We ran PET-MAD on NiScSn(101) surface (Pnma, #62) and found that its adsorption energy of intact CH<sub>4</sub> from a machine-learned potential, with geometries optimized by the same potential is -0.39 eV and its machine-learned force field (MLFF) energy of side-by-side CH<sub>4</sub> dissociation products at MLFF-optimized geometries is -0.52 eV.
When MgPtSi(100) surface (Pnma, #62) is calculated with PET-MAD, the adsorption energy of intact CH<sub>4</sub> from a machine-learned potential, with geometries optimized by the same potential is -0.21 eV and the machine-learned force field (MLFF) energy of side-by-side CH<sub>4</sub> dissociation products at MLFF-optimized geometries is 0.64 eV.